Computed values

| formula | symmetry | case | functional | remark | result |
|---|---|---|---|---|---|
| ZrSc7As4 | I-42m | - | WC | doubtful: it includes the strain energy of another functional's geometry | energy of formation -1.04 eV per atom |
| junction between AlAs and AlxGa1−xAs (x = 0.5625), strained to GaAs (110) | - | - | HSE06 with spin–orbit coupling | - | electron barrier from the first layer into the second 0.226 eV; hole barrier from the first layer into the second -0.252 eV; calculated first layer's gap 1.969 eV; calculated second layer's gap 1.943 eV |
| K2NaAs | F-43m | - | PET-OMat-S (machine-learned potential) | - | bulk modulus 16 GPa |
| GdAl2Si2 | P-3m1 | - | r2SCAN | - | shear modulus 44.4 GPa; Young's modulus 113 GPa; Poisson ratio 0.27; density 4.38 g/cm³; hydrostatic bulk modulus 81.4 GPa; universal anisotropy index 0.66 |
| Al2GaN3 | Cm | - | r2SCAN | - | shear modulus 126 GPa; Young's modulus 313 GPa; Poisson ratio 0.25; density 4.27 g/cm³; hydrostatic bulk modulus 206 GPa; universal anisotropy index 0.07 |
| Y4O4Te3 | Amm2 | - | r2SCAN | has imaginary modes; without LO-TO splitting | top optical phonon 479 cm⁻¹ |
| Mo2SiO5 | C2/m | spin polarization neglected | r2SCAN | - | calculated least direct gap 0.48 eV |
| CsK2CeCl6 | R3 | - | r2SCAN | - | lowest optical phonon at the zone centre (negative if imaginary) 40.78 cm⁻¹ |
| Rh2NiTi2 | Cmc2_1 | - | r2SCAN | - | field gradient Vzz (Ni) 1.08 ×10²¹ V/m²; field gradient's asymmetry (Ni) 0.36; quadrupole coupling size (Ni) 4.23 MHz; highest NQR line (Ni) 2.16 MHz |
| Cr2Y2O7 | C2/m | - | r2SCAN+U | - | electron mass (along b) 2.3 m_e; electron mass (at 15° from c) 6.8 m_e; electron mass (at 15° from the normal to the bc plane) 11 m_e |
| ZrHfMg2N4 | P2/m | - | r2SCAN | - | calculated smallest direct gap 1.518 eV |
| AgAu5Ga2 | I4/mmm | - | r2SCAN | - | lowest optical phonon at the zone centre (negative if imaginary) -48.15 cm⁻¹ |
| In2Pd3Sr | P6/mmm | - | r2SCAN | metallic, and in good metals electrons carry most of the heat | bulk over shear modulus 2.07; longitudinal sound speed 4.29 km/s; transverse sound speed 2.33 km/s; mean sound speed 2.60 km/s; Debye temperature 280 K; minimum lattice thermal conductivity 0.65 W/(m K) |
| C10H9Cl2N3Zn | P-1 | - | r2SCAN+rVV10 | - | calculated least direct gap 3.21 eV |
| Al4GeO8 | C2/m | - | MACE-MPA-0+D3(BJ) (machine-learned potential) | - | energy of formation -2.92 eV per atom |
| LaNb3O9 | P21/m | (001) surface, ending in 2 O over La, from the bulk band edges | HSE06 | - | surface ionization energy 7.30 eV |
| ScMg1−xAlx (x = 0.5) | Pm-3m | randomly substituted solid solution | r2SCAN | - | mixing energy -23.7 meV/atom; interaction parameter -0.189 eV per shared site; net spin moment 0.00 μB/atom; density 2.79 g/cm³; volume above Vegard's law -0.7 % |
| Ac3TlO3 | C2/m | - | r2SCAN+rVV10 | - | density 8.87 g/cm³; energy above competing phases 16 meV/atom; cohesive energy 5.93 eV/atom; states at Fermi level 0.22 per eV per atom |
| InRhCa | Pnma | - | r2SCAN | metallic, and in good metals electrons carry most of the heat | electronic thermal conductivity by Wiedemann Franz at 300 K 40 W/(m K); bulk over shear modulus 3.16; longitudinal sound speed 4.10 km/s; transverse sound speed 1.94 km/s; mean sound speed 2.18 km/s; Debye temperature 232 K; minimum lattice thermal conductivity 0.57 W/(m K) |
| SrRhP2O8 | C2/m | - | r2SCAN | - | largest spin moment within a sphere 0.42 μB |
| LaTeCl | P4/nmm | free carriers (electrons) | HSE06 with spin–orbit coupling | - | Seebeck coefficient at 900 K (doping 1e+18 per cm³) -487 μV/K; Seebeck coefficient at 900 K (doping 1e+19 per cm³) -323 μV/K; Seebeck coefficient at 900 K (doping 1e+20 per cm³) -143 μV/K |
| UYO4 | R-3m | - | r2SCAN+U | - | largest spin moment within a sphere 0.86 μB |
| GaAgRhIr | F-43m | - | HSE06 | - | density of states within about 0.2 eV of the Fermi level 0.525 states/eV per atom; mean Fermi velocity 6.788 10⁵ m/s; shear modulus (Hill average) 55.14 GPa; Young's modulus (Hill average) 152.0 GPa; elastic constant C11 251.8 GPa; elastic constant C12 185.5 GPa |
| MnGe4Se5 | Immm | - | r2SCAN | - | net moment 0.50 μB per atom |